{"compound": "RaFe2Se4", "space_group": "I4/m", "method": "r2SCAN+rVV10", "vibrational entropy (50 K) [J/(mol K)]": 53.9, "vibrational entropy (100 K) [J/(mol K)]": 121.8, "vibrational entropy (200 K) [J/(mol K)]": 218.4, "vibrational entropy (298 K) [J/(mol K)]": 282.8, "vibrational entropy (600 K) [J/(mol K)]": 401.1, "vibrational entropy (1000 K) [J/(mol K)]": 489.3}
{"compound": "Ba1 Li2 S4 Si1", "space_group": "#121", "method": "r2SCAN", "vibrational entropy (50 K) [J/(mol K)]": 19.2, "vibrational entropy (100 K) [J/(mol K)]": 63.2, "vibrational entropy (200 K) [J/(mol K)]": 148.8, "vibrational entropy (298 K) [J/(mol K)]": 213.6, "vibrational entropy (600 K) [J/(mol K)]": 343.2, "vibrational entropy (1000 K) [J/(mol K)]": 442.4}
{"compound": "NaYSiO4", "space_group": "Pnma", "method": "r2SCAN", "vibrational entropy (50 K) [J/(mol K)]": 5.6, "vibrational entropy (100 K) [J/(mol K)]": 28.0, "vibrational entropy (200 K) [J/(mol K)]": 79.8, "vibrational entropy (298 K) [J/(mol K)]": 125.3, "vibrational entropy (600 K) [J/(mol K)]": 225.4, "vibrational entropy (1000 K) [J/(mol K)]": 308.7}
{"compound": "Al1 In1 P2", "space_group": "#115", "method": "r2SCAN", "vibrational entropy (50 K) [J/(mol K)]": 10.0, "vibrational entropy (100 K) [J/(mol K)]": 30.8, "vibrational entropy (200 K) [J/(mol K)]": 71.6, "vibrational entropy (298 K) [J/(mol K)]": 103.6, "vibrational entropy (600 K) [J/(mol K)]": 168.0, "vibrational entropy (1000 K) [J/(mol K)]": 217.6}
{"compound": "Cu1 P2 Y1 Zn1", "space_group": "#156", "method": "r2SCAN", "vibrational entropy (50 K) [J/(mol K)]": 13.5, "vibrational entropy (100 K) [J/(mol K)]": 49.0, "vibrational entropy (200 K) [J/(mol K)]": 110.5, "vibrational entropy (298 K) [J/(mol K)]": 154.5, "vibrational entropy (600 K) [J/(mol K)]": 237.5, "vibrational entropy (1000 K) [J/(mol K)]": 300.5}
{"compound": "Ag2 Be1 Se4 Si1", "space_group": "#82", "method": "r2SCAN", "vibrational entropy (50 K) [J/(mol K)]": 52.0, "vibrational entropy (100 K) [J/(mol K)]": 118.4, "vibrational entropy (200 K) [J/(mol K)]": 217.6, "vibrational entropy (298 K) [J/(mol K)]": 286.4, "vibrational entropy (600 K) [J/(mol K)]": 418.4, "vibrational entropy (1000 K) [J/(mol K)]": 518.4}
{"compound": "Y3RhO6", "space_group": "R-3", "method": "r2SCAN", "vibrational entropy (50 K) [J/(mol K)]": 10, "vibrational entropy (100 K) [J/(mol K)]": 42, "vibrational entropy (200 K) [J/(mol K)]": 123, "vibrational entropy (298 K) [J/(mol K)]": 194, "vibrational entropy (600 K) [J/(mol K)]": 347, "vibrational entropy (1000 K) [J/(mol K)]": 469}
{"compound": "DyAl3", "space_group": "R-3m", "method": "r2SCAN", "vibrational entropy (50 K) [J/(mol K)]": 7.2, "vibrational entropy (100 K) [J/(mol K)]": 30.0, "vibrational entropy (200 K) [J/(mol K)]": 76.4, "vibrational entropy (298 K) [J/(mol K)]": 111.2, "vibrational entropy (600 K) [J/(mol K)]": 177.6, "vibrational entropy (1000 K) [J/(mol K)]": 227.6}
{"compound": "Ga2 Mn1 Se4", "space_group": "#121", "method": "r2SCAN", "vibrational entropy (50 K) [J/(mol K)]": 34.3, "vibrational entropy (100 K) [J/(mol K)]": 93.8, "vibrational entropy (200 K) [J/(mol K)]": 188.3, "vibrational entropy (298 K) [J/(mol K)]": 252.0, "vibrational entropy (600 K) [J/(mol K)]": 371.0, "vibrational entropy (1000 K) [J/(mol K)]": 459.2}
{"compound": "In1 Ni1 Tb1", "space_group": "#189", "method": "r2SCAN", "vibrational entropy (50 K) [J/(mol K)]": 17.4, "vibrational entropy (100 K) [J/(mol K)]": 50.4, "vibrational entropy (200 K) [J/(mol K)]": 96.0, "vibrational entropy (298 K) [J/(mol K)]": 124.5, "vibrational entropy (600 K) [J/(mol K)]": 176.1, "vibrational entropy (1000 K) [J/(mol K)]": 214.2}
{"compound": "As1 Cu1 Ge1 Se1", "space_group": "#160", "method": "r2SCAN", "vibrational entropy (50 K) [J/(mol K)]": 17.2, "vibrational entropy (100 K) [J/(mol K)]": 49.6, "vibrational entropy (200 K) [J/(mol K)]": 103.2, "vibrational entropy (298 K) [J/(mol K)]": 139.6, "vibrational entropy (600 K) [J/(mol K)]": 207.2, "vibrational entropy (1000 K) [J/(mol K)]": 257.6}
{"compound": "Ca(SCN)2·4H2O", "space_group": "#154", "method": "r2SCAN+rVV10", "vibrational entropy (50 K) [J/(mol K)]": 30, "vibrational entropy (100 K) [J/(mol K)]": 99, "vibrational entropy (200 K) [J/(mol K)]": 226, "vibrational entropy (298 K) [J/(mol K)]": 329, "vibrational entropy (600 K) [J/(mol K)]": 549, "vibrational entropy (1000 K) [J/(mol K)]": 737}
{"compound": "Ga2 O4 Sn1", "space_group": "#40", "method": "r2SCAN", "vibrational entropy (50 K) [J/(mol K)]": 17.5, "vibrational entropy (100 K) [J/(mol K)]": 50.4, "vibrational entropy (200 K) [J/(mol K)]": 111.3, "vibrational entropy (298 K) [J/(mol K)]": 160.3, "vibrational entropy (600 K) [J/(mol K)]": 265.3, "vibrational entropy (1000 K) [J/(mol K)]": 350.0}
{"compound": "SrLaAuSe2S", "space_group": "Cmcm", "method": "r2SCAN+rVV10", "vibrational entropy (50 K) [J/(mol K)]": 48.6, "vibrational entropy (100 K) [J/(mol K)]": 112.2, "vibrational entropy (200 K) [J/(mol K)]": 200.4, "vibrational entropy (298 K) [J/(mol K)]": 257.4, "vibrational entropy (600 K) [J/(mol K)]": 360.0, "vibrational entropy (1000 K) [J/(mol K)]": 435.6}
{"compound": "As2 B1 Cs3", "space_group": "#15", "method": "r2SCAN+rVV10", "vibrational entropy (50 K) [J/(mol K)]": 78.0, "vibrational entropy (100 K) [J/(mol K)]": 150.0, "vibrational entropy (200 K) [J/(mol K)]": 235.8, "vibrational entropy (298 K) [J/(mol K)]": 289.2, "vibrational entropy (600 K) [J/(mol K)]": 388.2, "vibrational entropy (1000 K) [J/(mol K)]": 463.2}
{"compound": "Ba1 O6 Te2", "space_group": "#63", "method": "r2SCAN", "vibrational entropy (50 K) [J/(mol K)]": 24.3, "vibrational entropy (100 K) [J/(mol K)]": 66.6, "vibrational entropy (200 K) [J/(mol K)]": 144.0, "vibrational entropy (298 K) [J/(mol K)]": 207.0, "vibrational entropy (600 K) [J/(mol K)]": 342.0, "vibrational entropy (1000 K) [J/(mol K)]": 451.8}
{"compound": "Zn(H2PO4)2·2H2O", "space_group": "#14", "method": "r2SCAN+rVV10", "vibrational entropy (50 K) [J/(mol K)]": 21, "vibrational entropy (100 K) [J/(mol K)]": 71, "vibrational entropy (200 K) [J/(mol K)]": 174, "vibrational entropy (298 K) [J/(mol K)]": 265, "vibrational entropy (600 K) [J/(mol K)]": 485, "vibrational entropy (1000 K) [J/(mol K)]": 691}
{"compound": "Al1 S2 Tl1", "space_group": "#15", "method": "r2SCAN+rVV10", "vibrational entropy (50 K) [J/(mol K)]": 32.4, "vibrational entropy (100 K) [J/(mol K)]": 64.4, "vibrational entropy (200 K) [J/(mol K)]": 111.6, "vibrational entropy (298 K) [J/(mol K)]": 145.2, "vibrational entropy (600 K) [J/(mol K)]": 210.4, "vibrational entropy (1000 K) [J/(mol K)]": 260.4}
{"compound": "Ho1 O3 V1", "space_group": "#62", "method": "r2SCAN+U", "vibrational entropy (50 K) [J/(mol K)]": 6.0, "vibrational entropy (100 K) [J/(mol K)]": 23.0, "vibrational entropy (200 K) [J/(mol K)]": 61.5, "vibrational entropy (298 K) [J/(mol K)]": 96.0, "vibrational entropy (600 K) [J/(mol K)]": 171.5, "vibrational entropy (1000 K) [J/(mol K)]": 232.5}
{"compound": "As2 Ca2 Cd1", "space_group": "#36", "method": "r2SCAN+rVV10", "vibrational entropy (50 K) [J/(mol K)]": 22.0, "vibrational entropy (100 K) [J/(mol K)]": 67.0, "vibrational entropy (200 K) [J/(mol K)]": 137.5, "vibrational entropy (298 K) [J/(mol K)]": 184.0, "vibrational entropy (600 K) [J/(mol K)]": 269.0, "vibrational entropy (1000 K) [J/(mol K)]": 332.5}
{"compound": "ErCu3O2(SeO3)2Cl", "space_group": "Pmmn", "method": "r2SCAN", "vibrational entropy (50 K) [J/(mol K)]": 39, "vibrational entropy (100 K) [J/(mol K)]": 114, "vibrational entropy (200 K) [J/(mol K)]": 249, "vibrational entropy (298 K) [J/(mol K)]": 356, "vibrational entropy (600 K) [J/(mol K)]": 582, "vibrational entropy (1000 K) [J/(mol K)]": 765}
{"compound": "Ag1 F6 Ni1 Sr1", "space_group": "#14", "method": "r2SCAN+U", "vibrational entropy (50 K) [J/(mol K)]": 26.1, "vibrational entropy (100 K) [J/(mol K)]": 77.4, "vibrational entropy (200 K) [J/(mol K)]": 176.4, "vibrational entropy (298 K) [J/(mol K)]": 251.1, "vibrational entropy (600 K) [J/(mol K)]": 397.8, "vibrational entropy (1000 K) [J/(mol K)]": 510.3}
{"compound": "O4 P1 Rb3", "space_group": "#62", "method": "r2SCAN", "vibrational entropy (50 K) [J/(mol K)]": 37.6, "vibrational entropy (100 K) [J/(mol K)]": 96.8, "vibrational entropy (200 K) [J/(mol K)]": 180.0, "vibrational entropy (298 K) [J/(mol K)]": 237.6, "vibrational entropy (600 K) [J/(mol K)]": 356.8, "vibrational entropy (1000 K) [J/(mol K)]": 452.8}
{"compound": "In1 O4 W1", "space_group": "#65", "method": "r2SCAN+U", "vibrational entropy (50 K) [J/(mol K)]": 7.2, "vibrational entropy (100 K) [J/(mol K)]": 28.2, "vibrational entropy (200 K) [J/(mol K)]": 74.4, "vibrational entropy (298 K) [J/(mol K)]": 115.2, "vibrational entropy (600 K) [J/(mol K)]": 204.0, "vibrational entropy (1000 K) [J/(mol K)]": 276.6}
{"compound": "L21 Ni2MnIn", "method": "r2SCAN", "vibrational entropy (50 K) [J/(mol K)]": 11.2, "vibrational entropy (100 K) [J/(mol K)]": 42.0, "vibrational entropy (200 K) [J/(mol K)]": 95.6, "vibrational entropy (298 K) [J/(mol K)]": 132.0, "vibrational entropy (600 K) [J/(mol K)]": 199.6, "vibrational entropy (1000 K) [J/(mol K)]": 250.4}
{"compound": "AgRu(SO4)2", "space_group": "C2/m", "method": "r2SCAN", "vibrational entropy (50 K) [J/(mol K)]": 29, "vibrational entropy (100 K) [J/(mol K)]": 76, "vibrational entropy (200 K) [J/(mol K)]": 161, "vibrational entropy (298 K) [J/(mol K)]": 232, "vibrational entropy (600 K) [J/(mol K)]": 392, "vibrational entropy (1000 K) [J/(mol K)]": 532}
{"compound": "tetragonal double perovskite Ba2HoTaO6", "method": "r2SCAN", "vibrational entropy (50 K) [J/(mol K)]": 27, "vibrational entropy (100 K) [J/(mol K)]": 87, "vibrational entropy (200 K) [J/(mol K)]": 191, "vibrational entropy (298 K) [J/(mol K)]": 268, "vibrational entropy (600 K) [J/(mol K)]": 425, "vibrational entropy (1000 K) [J/(mol K)]": 548}
{"compound": "C1 F1 K1 O3 Zn1", "space_group": "#188", "method": "r2SCAN", "vibrational entropy (50 K) [J/(mol K)]": 13.3, "vibrational entropy (100 K) [J/(mol K)]": 46.9, "vibrational entropy (200 K) [J/(mol K)]": 109.2, "vibrational entropy (298 K) [J/(mol K)]": 155.4, "vibrational entropy (600 K) [J/(mol K)]": 252.7, "vibrational entropy (1000 K) [J/(mol K)]": 333.9}
{"compound": "Mn1 O6 Sr2 Ti1", "space_group": "#123", "method": "r2SCAN+U", "vibrational entropy (50 K) [J/(mol K)]": 10, "vibrational entropy (100 K) [J/(mol K)]": 47, "vibrational entropy (200 K) [J/(mol K)]": 131, "vibrational entropy (298 K) [J/(mol K)]": 203, "vibrational entropy (600 K) [J/(mol K)]": 356, "vibrational entropy (1000 K) [J/(mol K)]": 478}
{"compound": "Al20 Ca1 Cr2", "space_group": "#227", "method": "r2SCAN", "vibrational entropy (50 K) [J/(mol K)]": 25, "vibrational entropy (100 K) [J/(mol K)]": 131, "vibrational entropy (200 K) [J/(mol K)]": 380, "vibrational entropy (298 K) [J/(mol K)]": 570, "vibrational entropy (600 K) [J/(mol K)]": 948, "vibrational entropy (1000 K) [J/(mol K)]": 1235}
{"compound": "Ba2 Br6 Cd1", "space_group": "#14", "method": "r2SCAN+rVV10", "vibrational entropy (50 K) [J/(mol K)]": 88.2, "vibrational entropy (100 K) [J/(mol K)]": 202.5, "vibrational entropy (200 K) [J/(mol K)]": 344.7, "vibrational entropy (298 K) [J/(mol K)]": 432.0, "vibrational entropy (600 K) [J/(mol K)]": 586.8, "vibrational entropy (1000 K) [J/(mol K)]": 701.1}
{"compound": "tephroite (Mn2SiO4)", "method": "r2SCAN+U", "vibrational entropy (50 K) [J/(mol K)]": 7.0, "vibrational entropy (100 K) [J/(mol K)]": 30.1, "vibrational entropy (200 K) [J/(mol K)]": 83.3, "vibrational entropy (298 K) [J/(mol K)]": 128.8, "vibrational entropy (600 K) [J/(mol K)]": 229.6, "vibrational entropy (1000 K) [J/(mol K)]": 312.9, "observed": "standard entropy 36.9 cal/(mol K) (298 K)"}